{"compound": "Y2ScPtAu2In3", "space_group": "Amm2, #38", "method": "DFT (r2SCAN)", "CIE L*": 77, "a* coordinate in CIELAB color space": -2, "CIELAB b*": 5, "CIELAB chroma C*": 6}
{"compound": "Ba2Pd6GaSn", "space_group": "C2/m, #12", "method": "DFT (r2SCAN)", "CIE L*": 77, "a* coordinate in CIELAB color space": -1, "CIELAB b*": -3, "CIELAB chroma C*": 3}
{"compound": "Y2MgPt4Si3", "space_group": "P-4m2", "method": "DFT (r2SCAN)", "CIE L*": 73, "a* coordinate in CIELAB color space": 2, "CIELAB b*": 6, "CIELAB chroma C*": 6}
{"compound": "NiCu", "space_group": "R-3m, #166", "method": "DFT (r2SCAN)", "CIE L*": 85, "a* coordinate in CIELAB color space": 2, "CIELAB b*": 3, "CIELAB chroma C*": 4}
{"compound": "Y8PtGa2", "space_group": "C2/m", "method": "DFT (r2SCAN)", "CIE L*": 78, "a* coordinate in CIELAB color space": 2, "CIELAB b*": 5, "CIELAB chroma C*": 6}
{"compound": "WMoTeSe2S", "space_group": "P3m1, #156", "method": "r2SCAN+rVV10", "CIE L*": 71, "a* coordinate in CIELAB color space": -1, "CIELAB b*": -2, "CIELAB chroma C*": 2}
{"compound": "TiRhGa2", "space_group": "Cmcm", "method": "DFT (r2SCAN)", "CIE L*": 76, "a* coordinate in CIELAB color space": 4, "CIELAB b*": 2, "CIELAB chroma C*": 5}
{"compound": "Ba3Ag4Au4", "space_group": "Immm, #71", "method": "DFT (r2SCAN)", "CIE L*": 77, "a* coordinate in CIELAB color space": 0.00, "CIELAB b*": 10, "CIELAB chroma C*": 10}
{"compound": "Sr2Ir4Ge3Sb", "space_group": "P-4m2", "method": "DFT (r2SCAN)", "CIE L*": 78, "a* coordinate in CIELAB color space": 4, "CIELAB b*": 8, "CIELAB chroma C*": 9}
{"compound": "RhPdAgIn", "space_group": "F-43m, #216", "method": "DFT (r2SCAN)", "CIE L*": 78, "a* coordinate in CIELAB color space": 0.00, "CIELAB b*": 2, "CIELAB chroma C*": 2}
{"compound": "AgPdTe2", "space_group": "Pmma", "method": "DFT (r2SCAN)", "CIE L*": 84, "a* coordinate in CIELAB color space": -4, "CIELAB b*": 13, "CIELAB chroma C*": 14}
{"compound": "ScRh2PdB", "space_group": "P4/mmm", "method": "DFT (r2SCAN)", "CIE L*": 82, "a* coordinate in CIELAB color space": -1, "CIELAB b*": 2, "CIELAB chroma C*": 2}
{"compound": "TiCr2Ni9", "space_group": "P4/mmm", "method": "DFT (r2SCAN)", "CIE L*": 85, "a* coordinate in CIELAB color space": -1, "CIELAB b*": 1, "CIELAB chroma C*": 1}
{"compound": "Zr4As3", "space_group": "I-43d", "method": "DFT (r2SCAN)", "CIE L*": 76, "a* coordinate in CIELAB color space": 1, "CIELAB b*": 12, "CIELAB chroma C*": 12}
{"compound": "CdBiSb", "space_group": "P1, #1", "method": "r2SCAN+rVV10", "CIE L*": 88, "a* coordinate in CIELAB color space": 1, "CIELAB b*": -1, "CIELAB chroma C*": 2}
{"compound": "Ni5AlSi2", "space_group": "Pbam, #55", "method": "DFT (r2SCAN)", "CIE L*": 79, "a* coordinate in CIELAB color space": -3, "CIELAB b*": 12, "CIELAB chroma C*": 13}
{"compound": "IrBi4", "space_group": "I41/a, #88", "method": "r2SCAN+rVV10", "CIE L*": 78, "a* coordinate in CIELAB color space": 3, "CIELAB b*": -2, "CIELAB chroma C*": 4}
{"compound": "Mg2Pd9Sn", "space_group": "I4mm, #107", "method": "DFT (r2SCAN)", "CIE L*": 82, "a* coordinate in CIELAB color space": 3, "CIELAB b*": 3, "CIELAB chroma C*": 4}
{"compound": "HfNi15Sn4", "space_group": "P4/mmm, #123", "method": "DFT (r2SCAN)", "CIE L*": 83, "a* coordinate in CIELAB color space": 1, "CIELAB b*": 13, "CIELAB chroma C*": 13}
{"compound": "Rh2TaGe", "space_group": "I4/mmm, #139", "method": "DFT (r2SCAN)", "CIE L*": 77, "a* coordinate in CIELAB color space": -1, "CIELAB b*": 1, "CIELAB chroma C*": 1}
{"compound": "RuRhAlSi", "space_group": "F-43m, #216", "method": "DFT (r2SCAN)", "CIE L*": 71, "a* coordinate in CIELAB color space": 2, "CIELAB b*": 0.00, "CIELAB chroma C*": 2}
{"compound": "Y2Cu4AlGe3", "space_group": "P-4m2, #115", "method": "DFT (r2SCAN)", "CIE L*": 76, "a* coordinate in CIELAB color space": -2, "CIELAB b*": 0.00, "CIELAB chroma C*": 2}
{"compound": "UNi2", "space_group": "P63/mmc, #194", "method": "DFT (r2SCAN)", "CIE L*": 83, "a* coordinate in CIELAB color space": 0.00, "CIELAB b*": 1, "CIELAB chroma C*": 1}
{"compound": "YbMgPd", "space_group": "Pnma", "method": "DFT (r2SCAN)", "CIE L*": 85, "a* coordinate in CIELAB color space": 0.00, "CIELAB b*": 5, "CIELAB chroma C*": 5}